First-principles data

We ran r2SCAN on cubic rhenium monosilicide (space group P2$_{1}$3) and found that its ε″ (interband, 0.5 eV) is 33, its ε″ (interband, 0.75 eV) is 40, its ε″ (interband, 1 eV) is 46, its ε″ (interband, 1.25 eV) is 24, its ε″ (interband, 1.5 eV) is 10 and its ε″ (interband, 2 eV) is 11.

When tetragonal Ga1 Ge1 Rh2 Y1 (space group I4mm) is calculated with r2SCAN, the ε″ (interband, 0.5 eV) is 26, the ε″ (interband, 0.75 eV) is 30, the ε″ (interband, 1 eV) is 27, the ε″ (interband, 1.25 eV) is 23, the ε″ (interband, 1.5 eV) is 20 and the ε″ (interband, 2 eV) is 17.

We ran r²SCAN+rVV10 on monoclinic Bi4 Ga2 In3 (space group C2/m) and found that its ε″ (interband, 3 eV) is 12 and its ε″ (interband, 5 eV) is 4.1.

We ran r2SCAN on orthorhombic Ag1 Au1 Zn3 (space group Pnma) and found that its ε″ (interband, 0.5 eV) is 115, its ε″ (interband, 0.75 eV) is 74, its ε″ (interband, 1 eV) is 51, its ε″ (interband, 1.25 eV) is 36, its ε″ (interband, 1.5 eV) is 27 and its ε″ (interband, 2 eV) is 16.

When orthorhombic Ag6 Bi1 Sn1 (space group Pmm2) is calculated with r2SCAN, the ε″ (interband, 0.5 eV) is 67, the ε″ (interband, 0.75 eV) is 47, the ε″ (interband, 1 eV) is 38, the ε″ (interband, 1.25 eV) is 36, the ε″ (interband, 1.5 eV) is 36 and the ε″ (interband, 2 eV) is 24.

When orthorhombic H2 I3 (space group Fdd2) is calculated with r²SCAN+rVV10, the ε″ (interband, 0.5 eV) is 8.3, the ε″ (interband, 0.75 eV) is 2.1, the ε″ (interband, 1 eV) is 1.1, the ε″ (interband, 1.25 eV) is 0.94, the ε″ (interband, 1.5 eV) is 0.64 and the ε″ (interband, 2 eV) is 0.16.

When orthorhombic Al1 Si1 Ta1 (space group Fdd2) is calculated with r2SCAN, the ε″ (interband, 0.5 eV) is 19, the ε″ (interband, 0.75 eV) is 17, the ε″ (interband, 1 eV) is 17, the ε″ (interband, 1.25 eV) is 16, the ε″ (interband, 1.5 eV) is 16 and the ε″ (interband, 2 eV) is 22.

When Ca2AgSn3 (space group Cm) is calculated with r2SCAN, the ε″ (interband, 3 eV) is 14 and the ε″ (interband, 5 eV) is 4.6.